Computed values

r2SCAN+rVV10 run on Nb12Te16Tl (Cm, monoclinic) finished: unit cell volume (Z = 2) = 1462 Å³, volume per atom = 25.21 Å³
PET-OMAD-S (machine-learned potential) run on BiGe2P3Zn2 (C2, monoclinic) finished: unit cell volume = 351.5 Å³, number of formula units Z = 2, volume per atom = 21.97 Å³
PET-OMAD-S (machine-learned potential) run on InN (Cmc21) finished: unit cell volume = 124.2 Å³, number of atoms in the cell = 8
HSE06 run on La2Pd2O7 (Fd-3m) finished: unit-cell volume = 1141 Å³, number of atoms in the cell = 88, volume per atom = 12.96 Å³